crystal & space group & theory & result \\
\hline
TiZrN2 & P-6m2 & LDA & unit-cell volume 41.45 Å³; number of formula units Z 1; volume per atom 10.36 Å³ \\
Al2Fe9Ta & P4/mmm & r2SCAN & unit-cell volume 147.7 Å³; number of formula units Z 1; volume per atom 12.31 Å³ \\
C15 V2Ta & Fd-3m & PBEsol & unit-cell volume 350.6 Å³; number of atoms in the cell 24 \\
wurtzite mercury(II) selenide & - & PBEsol & unit-cell volume 116.1 Å³; number of atoms in the cell 4 \\
mercury(II) telluride & C2 & PBEsol & unit-cell volume (12 atoms) 359.4 Å³ \\
Mg2STe & Pmn21 & LDA & unit-cell volume 217.4 Å³; number of formula units Z 2 \\
Al4NiTi & Amm2 & MEAM (force field) & unit-cell volume 180.2 Å³; number of formula units Z 2 \\
Rh2LuB2 & Fddd & PBE & unit-cell volume (40 atoms) 565.2 Å³; volume per atom 14.13 Å³ \\
TeBr2 & P42/mnm & r2SCAN+D3(BJ) & unit-cell volume 254.1 Å³; number of formula units Z 2 \\
Nb2Fe2Mn2O9 & P-3c1 & PBE+U & unit-cell volume (30 atoms) 356.7 Å³; volume per atom 11.89 Å³ \\
Ni2SiO5 & C2/m & r2SCAN+U & unit-cell volume 678.4 Å³; number of formula units Z 8 \\
AlInCu2S2Te2 & P1 & PBEsol & unit-cell volume 186.8 Å³; number of formula units Z 1 \\
NiCaN2 & Amm2 & r2SCAN & unit-cell volume (8 atoms) 93.68 Å³ \\
ZrBaN2 & P4/nmm & r2SCAN & unit-cell volume 146.2 Å³; number of formula units Z 2; volume per atom 18.27 Å³ \\
Ga2In2P3As & Cmm2 & MACE-MPA-0 (machine-learned potential) & unit-cell volume 390.7 Å³; number of formula units Z 2 \\
Mn3Li8Ge4O15 & P1 & r2SCAN+U & unit-cell volume (Z = 1) 335.7 Å³; volume per atom 11.19 Å³ \\
ZnMgSb2O7 & C2 & MACE-MPA-0 (machine-learned potential) & unit-cell volume (Z = 2) 318.5 Å³; volume per atom 14.48 Å³ \\
InSbSeTe2 & P21/m & PBE+D3(BJ) & unit-cell volume 289.7 Å³; number of atoms in the cell 10 \\
Pb3MgS4 & R-3m & PBEsol & unit-cell volume (hexagonal axes, Z = 3) 567.2 Å³ \\
TiMoCN & Pmm2 & MACE-MPA-0 (machine-learned potential) & unit-cell volume 40.42 Å³; number of atoms in the cell 4; volume per atom 10.10 Å³ \\
Be2LiKP2 & C2/m & HSE06 & unit-cell volume 204.5 Å³; number of atoms in the cell 12 \\
Hf2Ta2Al3 & P6/mmm & HISS & unit-cell volume 123.3 Å³; number of formula units Z 1; volume per atom 17.62 Å³ \\
AgLiS & P42/mmc & PBEsol & unit-cell volume 104.2 Å³; number of formula units Z 2 \\
SrCa5Cd2O8 & Cmmm & r2SCAN & unit-cell volume 447.0 Å³; number of formula units Z 2 \\
Bi2Mg2Ca & P-3m1 & r2SCAN+rVV10 & unit-cell volume 148.6 Å³; number of formula units Z 1 \\
Ga2PrCa & Amm2 & r2SCAN & unit-cell volume 212.3 Å³; number of atoms in the cell 8; volume per atom 26.54 Å³ \\
zinc blende gallium(III) antimonide & F-43m & r2SCAN & unit-cell volume (Z = 4) 230.7 Å³; volume per atom 28.84 Å³ \\
IrAuS2 & R-3m & HSE06 & unit-cell volume (hexagonal axes, 12 atoms) 230.8 Å³; volume per atom 19.23 Å³ \\
Ge3C & P-4m2 & GFN1-xTB (tight binding) & unit-cell volume (Z = 2) 144.4 Å³ \\
InZrRh2 & Fm-3m & r2SCAN & unit-cell volume 271.2 Å³; number of formula units Z 4 \\
NbBiSb2Te6 & P312 & r2SCAN+rVV10 & unit-cell volume (Z = 8) 2546 Å³ \\
Pt2Ni4Fe6Mn3 & P-1 & PET-OMat-S (machine-learned potential) & unit-cell volume (Z = 1) 175.6 Å³ \\